| formula | space group | system | functional | result |
|---|---|---|---|---|
| Ta2NiIrPt2Zn2 | C222, #21 | biaxially strained by -0.8% in the (001) plane | CHGNet 0.3.0 (machine-learned potential) | lowest zone-center optical phonon frequency (negative if imaginary) 16.70 cm⁻¹ |
| Cs2K3NaH4Br2 | Amm2, #38 | - | PBEsol | lowest zone-center optical phonon frequency (negative if imaginary) 35.02 cm⁻¹; average high-frequency dielectric constant 2.604; long-wavelength index of refraction (isotropic average) 1.614 |
| NbRh5 | Cmmm, #65 | under biaxial strain of +2.4% in the (001) plane, other dimensions fixed | PET-OMAD-S (machine-learned potential) | lowest zone-center optical phonon frequency (negative if imaginary) 126.8 cm⁻¹ |
| Zn4SbP3Cl4 | Cm, #8 | - | PET-OMAD-S+D3(BJ) (machine-learned potential) | lowest zone-center optical phonon frequency (negative if imaginary) 48.46 cm⁻¹ |
| MgCu2GeTe4 | I-42m, #121 | biaxially strained by +1.5% in the (001) plane | MACE-MPA-0 (machine-learned potential) | lowest zone-center optical phonon frequency (negative if imaginary) 48.15 cm⁻¹ |
| Ta5CoSi2 | P-4m2, #115 | - | PBEsol | lowest zone-center optical phonon frequency (negative if imaginary) 102.7 cm⁻¹ |
| Sc2Rh3Ga | P-3m1, #164 | - | PBEsol | lowest zone-center optical phonon frequency (negative if imaginary) 81.15 cm⁻¹ |
| V2MoO8 | Cmm2, #35 | biaxially strained by -2% in the (001) plane | PBEsol | lowest zone-center optical phonon frequency (negative if imaginary) -112.0 cm⁻¹; average high-frequency dielectric constant 5.801; long-wavelength index of refraction (isotropic average) 2.409 |
| BaPbSO6 | P312, #149 | - | HISS+SOC | lowest zone-center optical phonon frequency (negative if imaginary) 92.97 cm⁻¹ |
| Au2GaAlO4 | P-6m2, #187 | - | r2SCAN | lowest zone-center optical phonon frequency (negative if imaginary) 25.14 cm⁻¹; average κ_L at room temperature 23.36 W/(m·K); phonon thermal conductivity κ_ph in the plane normal to c at room temperature 25.22 W/(m·K); κ_L,c(300 K) 19.66 W/(m·K); average κ_L at room temperature (isotopically pure) 23.47 W/(m·K) |
| NbAuAl | P-6m2, #187 | with the lattice vectors of HfAuAl | rev-vdW-DF2 | lowest zone-center optical phonon frequency (negative if imaginary) 80.09 cm⁻¹ |
| La3InS | Pm-3m, #221 | - | PBEsol | lowest zone-center optical phonon frequency (negative if imaginary) 40.72 cm⁻¹ |
| Mg5S2SeTe2 | R3m, #160 | - | PBEsol | lowest zone-center optical phonon frequency (negative if imaginary) 25.29 cm⁻¹ |
| HgGeF6 | R-3, #148 | - | HSE06 | lowest zone-center optical phonon frequency (negative if imaginary) 84.97 cm⁻¹ |
| Au4Ag2ZnCd | I4/mmm, #139 | uniaxial [110] strain of +3% | HSE06 | lowest zone-center optical phonon frequency (negative if imaginary) 51.96 cm⁻¹ |
| Ba3Ti2O7 | Fmm2, #42 | 5 GPa | PBEsol | lowest zone-center optical phonon frequency (negative if imaginary) 67.91 cm⁻¹; average high-frequency dielectric constant 5.733; long-wavelength index of refraction (isotropic average) 2.394 |
| MgCdS2 | R3m | -0.5% uniaxial strain along [0001] | r2SCAN | lowest zone-center optical phonon frequency (negative if imaginary) 61.29 cm⁻¹; average κ_L at room temperature 13.11 W/(m·K); phonon thermal conductivity κ_ph in the plane normal to c at room temperature 14.96 W/(m·K); κ_L,c(300 K) 9.432 W/(m·K); average κ_L at room temperature (isotopically pure) 13.66 W/(m·K) |
| HfNbFe | Imma, #74 | with the lattice vectors of TaNbFe | PET-OMat-S (machine-learned potential) | lowest zone-center optical phonon frequency (negative if imaginary) 71.91 cm⁻¹ |
| RbKAu2SeS | Amm2, #38 | biaxially strained by +0.5% in the (001) plane | PBEsol | lowest zone-center optical phonon frequency (negative if imaginary) 21.46 cm⁻¹; average high-frequency dielectric constant 4.822; long-wavelength index of refraction (isotropic average) 2.196 |
| wolframite InTaO4 | - | biaxially strained by -0.5% in the (001) plane | HSE12s | lowest zone-center optical phonon frequency (negative if imaginary) 114.9 cm⁻¹ |
| In2CN2O2 | P-3m1, #164 | - | r2SCAN | lowest zone-center optical phonon frequency (negative if imaginary) 97.09 cm⁻¹ |
| BaPtS3 | P63/mmc, #194 | - | PET-OMat-S (machine-learned potential) | lowest zone-center optical phonon frequency (negative if imaginary) -30.46 cm⁻¹ |
| Mg4SSe3 | Pm-3m | - | PBEsol | lowest zone-center optical phonon frequency (negative if imaginary) 80.41 cm⁻¹; average κ_L at room temperature 8.646 W/(m·K); average κ_L at room temperature (isotopically pure) 8.802 W/(m·K) |
| Ba2Cu | I4/mmm, #139 | - | rev-vdW-DF2 | lowest zone-center optical phonon frequency (negative if imaginary) 50.28 cm⁻¹ |